| Crystal | Space group | Case | Functional | Surface electron affinity [eV] |
|---|---|---|---|---|
| Mg3SeS2(001) | Immm | top layer half a plane of MgSe, then S, from the bulk band edges | DFT (r2SCAN) | 2.64 |
| BaHf2O5(001) | C2/m | top layer half a plane of Ba, then O, from the bulk band edges | hybrid DFT (HSE06) | -0.26 |
| FrAgS | Cmcm | (010) surface, 13.7 Å film | HSE12 | 1.81 |
| magnesium heptaboride(110) | Imma | top layer half a plane of Mg, then 2 B, from the bulk band edges | hybrid DFT (HSE06) | 3.39 |
| LaSb5O12(01-12) | R-3m | top layer SbO3, then O, from the bulk band edges | DFT (r2SCAN) | 3.20 |
| Ca6HfO8(210) | Fm-3m | top layer O, then 2 Ca (out of Ca2HfO2) and O, from the bulk band edges | hybrid DFT (HSE06) | -0.40 |
| Mo3Se4S2(0001) | P3m1 | top layer S, then Mo, S and Se, from the bulk band edges | r2SCAN+rVV10 | 4.88 |
| Ag3SbO4(100) | P4122 | top layer Ag, then Ag and Sb, from the bulk band edges | DFT (r2SCAN) | 5.46 |